Crystal, Symmetry, Case, Theory, Remark, Transition level above valence band (+2/-2) [eV], Transition level below conduction band (+2/-2) [eV]
Hg₂ZnTe₃, "Cc, no. 9", missing Zn atom, HSE, further charges may be stable, 0.10, 0.56